Within optB88-vdW, 4H-Ag is found to have a unit cell volume (4 atoms) of 73.06 Å³.
SrPtAs₂ (space group P2/m, monoclinic) was studied in HISS, where its unit cell volume (Z = 1) equals 94.18 Å³.
Ir₃CuZn₄ (space group I4/mmm, tetragonal) was studied in PET-MAD-S 1.6 (machine-learned potential), where its unit cell volume (Z = 2) equals 212.6 Å³.
Within r²SCAN+rVV10, La₂Sb₂AsTe (space group P4/nmm, tetragonal) is found to have a volume of the unit cell of 352.3 Å³ and a number of formula units Z of 2.
Sn4GeS5Se5 (space group P3m1) was studied in PET-OMat-S+D3(BJ) (machine-learned potential), where its unit-cell volume equals 350.4 Å³ and its number of formula units Z equals 1.
NaGdTi₂O₆ (space group Pmn2₁, orthorhombic) was studied in r²SCAN+U, where its volume of the conventional unit cell (20 atoms) equals 222.8 Å³ and its volume per atom equals 11.14 Å³.
Tl₂GaAl₂N₅ (space group I4̄m2, tetragonal) was studied in PBEsol, where its volume of the conventional unit cell (Z = 2) equals 261.5 Å³.
A15 Mo₃Sn was studied in r2SCAN, where its unit-cell volume (8 atoms) equals 132.1 Å³.
MoCoSi (space group P6̄2m, hexagonal) was studied in MACE-MPA-0 (machine-learned potential), where its unit cell volume (9 atoms) equals 111.4 Å³.
Within r2SCAN, Nb₂GeC MAX phase is found to have a volume of the unit cell (Z = 2) of 114.8 Å³.
Within PBEsol, TiPtAu (space group I4mm) is found to have a unit-cell volume of 95.38 Å³ and a number of atoms in the cell of 6.
BaGa₂Se₄ (space group Fddd, orthorhombic) was studied in r²SCAN+rVV10, where its unit cell volume (224 atoms) equals 6409 Å³.